| Crystal | Symmetry | System | Theory | Remark | Result |
|---|---|---|---|---|---|
| BaNiO2 | Cmcm, No. 63 | Cl_O | DD-RSH-CAM | - | (+/0) charge transition level above the VBM 1.54 eV; (+/0) charge transition level below the CBM 3.03 eV |
| BaCu2GeS4 | P3121, No. 152 | Cu_Ge | r2SCAN with HSE06 band edges | - | (2-/3-) charge transition level above the VBM 2.27 eV; (2-/3-) charge transition level below the CBM 0.12 eV |
| Cu3InTiTe4 | P21/m, No. 11 | V_Ti | r2SCAN+rVV10 with HSE06 band edges | further charges may be stable; By its imaginary polar vibration the perfect crystal would distort at 0 K, and these numbers are for the undistorted form | (0/2-) charge transition level above the VBM 0.30 eV; (0/2-) charge transition level below the CBM 0.65 eV; (2-/4-) charge transition level above the VBM 0.74 eV; (2-/4-) charge transition level below the CBM 0.21 eV |
| stibioclaudetite (SbAsO3) | P21/c, No. 14 | H_i | HSE06 | - | (+/-) charge transition level above the VBM 3.18 eV; (+/-) charge transition level below the CBM 1.32 eV |
| Bi2(SeO3)3 | P21/c, No. 14 | F_O, site 4e at 0.06 0.05 0.43 | r2SCAN with HSE06 band edges | - | (+/0) charge transition level above the VBM 2.54 eV; (+/0) charge transition level below the CBM 2.23 eV; (0/-) charge transition level above the VBM 2.56 eV; (0/-) charge transition level below the CBM 2.22 eV |
| Sr2TbAlSe5 | Cmc21 | Mg on Al's site | r2SCAN+rVV10 with HSE06 band edges | 4f levels left out | (0/-) charge transition level above the VBM 0.56 eV; (0/-) charge transition level below the CBM 1.90 eV |
| LaYZn2As2O2 | P4mm, No. 99 | Se_As, site 1a at 0 0 0.46 | DD-RSH-CAM | further charges may be stable | (+/-) charge transition level above the VBM 1.76 eV; (+/-) charge transition level below the CBM 0.03 eV |
| Cu2AlBS4 | I-4, No. 82 | H_i | HSE06 | - | (+/-) charge transition level above the VBM 1.17 eV; (+/-) charge transition level below the CBM 1.84 eV |
| Si2N2O | Cmc21 | C on N's site next to a vacancy of O | HSE06 | at or just beyond a band edge in HSE06 | (2-/3-) charge transition level above the VBM 6.73 eV; (2-/3-) charge transition level below the CBM -0.12 eV |
| H-type La2Si2O7 | P-1 | C on O's site, site 2i at 0.3 0.9 0.98 | HSE06 | further charges may be stable | (+/0) charge transition level above the VBM 3.26 eV; (+/0) charge transition level below the CBM 3.62 eV; (0/-) charge transition level above the VBM 3.50 eV; (0/-) charge transition level below the CBM 3.38 eV; (-/2-) charge transition level above the VBM 3.86 eV; (-/2-) charge transition level below the CBM 3.02 eV |
| Ti3O3N2 | Cm | Cl on O's site, site 2a at 0.91 0 0.56 | r2SCAN with HSE06 band edges | further charges may be stable | (+/0) charge transition level above the VBM 2.96 eV; (+/0) charge transition level below the CBM 0.01 eV |
| CsBa2Ta3O10 | P4/mmm, No. 123 | La_Ba | r2SCAN with HSE06 band edges | further charges may be stable; Its formation energy is below zero at every Fermi level, so either the crystal takes up this defect in bulk, or a competing phase that would limit it isn't listed | (+/0) charge transition level above the VBM 3.37 eV; (+/0) charge transition level below the CBM 0.01 eV |
| Al7BN8 | Cm, No. 8 | Eu_Al, site 4b at 0.34 0.24 0.17 | r2SCAN with HSE06 band edges | - | (2+/+) charge transition level above the VBM 0.43 eV; (2+/+) charge transition level below the CBM 4.66 eV; (+/0) charge transition level above the VBM 1.46 eV; (+/0) charge transition level below the CBM 3.63 eV |
| Al8SbAs7 | F-43m | O on As's site, site 24g at 0.5 0.25 0.25 | HSE06 | further charges may be stable | (+/-) charge transition level above the VBM 0.98 eV; (+/-) charge transition level below the CBM 0.72 eV |
| ordered Cd0.875Zn0.125Te | F-43m, No. 216 | Al_Zn | r2SCAN+rVV10 with HSE06 band edges | further charges may be stable | (+/0) charge transition level above the VBM 1.59 eV; (+/0) charge transition level below the CBM 0.01 eV |
| bixbyite In2O3 | Ia-3 | Sn on In's site next to interstitial O | HSE06 | - | (+/-) charge transition level above the VBM 2.06 eV; (+/-) charge transition level below the CBM 0.54 eV |
| AgCuCdSiS4 | I-4, No. 82 | P_Si | r2SCAN with HSE06 band edges | further charges may be stable | (+/-) charge transition level above the VBM 1.87 eV; (+/-) charge transition level below the CBM 0.25 eV |
| Ca2LaNbO6 | R3, No. 146 | Ca_La | HSE06 | - | (+/-) charge transition level above the VBM 1.01 eV; (+/-) charge transition level below the CBM 4.32 eV |
| ScAlCO | P63mc, No. 186 | N_O | r2SCAN with HSE06 band edges | - | (0/-) charge transition level above the VBM 0.04 eV; (0/-) charge transition level below the CBM 2.14 eV |
| ZnO | P63mc, No. 186 | vanadium-on-Zn substitution, site 2b at 1/3 2/3 0.83 | r2SCAN with HSE06 band edges | further charges may be stable | (2+/+) charge transition level above the VBM 1.58 eV |
| a-O71.43Nb28.57 | - | W_Nb, mean over sites | HSE06 | this method failed its lab check; a learned potential made the glass; the carrier often lies away from the defect | (0/2-) charge transition level above the VBM 3.97 eV; (0/2-) charge transition level below the CBM 0.34 eV; (+/2-) charge transition level above the VBM 3.94 eV; (+/2-) charge transition level below the CBM 0.37 eV |
| Cs2Ac2ZrSe6 | C2/m, No. 12 | N_Se, site 4i at 0.23 0 0.31 | DD-RSH-CAM | - | (2+/+) charge transition level above the VBM 0.94 eV; (2+/+) charge transition level below the CBM 2.43 eV; (+/-) charge transition level above the VBM 1.19 eV; (+/-) charge transition level below the CBM 2.18 eV |
| ordered In0.2Al0.8Sb | Imm2, No. 44 | Mg_In | r2SCAN+rVV10 with HSE06 band edges | - | (0/-) charge transition level above the VBM 0.03 eV; (0/-) charge transition level below the CBM 1.57 eV |
| ordered MgTe0.75S0.25 | Pmn21, No. 31 | H_i | DD-RSH-CAM | - | (+/-) charge transition level above the VBM 1.86 eV; (+/-) charge transition level below the CBM 2.17 eV |